DFT results

## Mg5SiP2 in No. 194
r2SCAN+rVV10 results
density: 2.08 g/cm³
energy above competing phases: 228 meV/atom
cohesive energy: 2.98 eV/atom

## NaSbI4 in No. 13, (100)-oriented surface, slab: large
the study of adsorption in HSE06 (starting from r2SCAN+rVV10's structures) results
adsorption energy of CO by HSE06: 0.01 eV

## In3Te in No. 74, dilute-limit Al incorporation
r2SCAN+rVV10 results
remark: it replaces Te
heat of solution at saturation: 0.50 eV
change of volume: -14.9 Å³ per solute atom

## LaPt4Ga2Al in No. 166
r2SCAN results
states at Fermi level with spin-orbit coupling: 0.26 per eV per atom

## BaTi5O11 in P21/c, K on Ba's site, in the growth that favours it most
r2SCAN with HSE06 band edges results
formation energy with Fermi level at valence band top (charge +3): -1.73 eV
formation energy with Fermi level at valence band top (charge -1): 2.92 eV

## FePt3Ni8 in P2/m
PBEsol results
energy of formation: -0.1 eV per atom

## Lu/SiGe(110) Schottky junction
r2SCAN results
interface energy: -2.49 J/m²

## BiInTeS2 in P21/m, N on Te's site
r2SCAN+rVV10 with HSE06 band edges results
transition level above valence band (+1/-1): 0.44 eV
transition level below conduction band (+1/-1): 1.17 eV

## H interstitial at the Pt(311)/GaN(10-10) interface, 2.02 × 10¹⁴ atoms per square centimeter
HSE06 results
remark: a lone dopant may differ; an idealized interface; the same calculation in r2SCAN failed its lab check on Si and Ge
shift of the electron barrier (doped less clean): -0.13 eV

## 4H-SiC channel with a BeSrO2 dielectric
dielectric-dependent PBE0 results
remark: a learned potential made the glass
calculated insulator gap: 5.643 eV

## MnIr3 in No. 65
r2SCAN results
largest spin moment within a sphere: 3.61 μB

## Sr4Ag2N in No. 139
r2SCAN results
interband ε2 (3 eV): 6.9
interband ε2 (5 eV): 2.3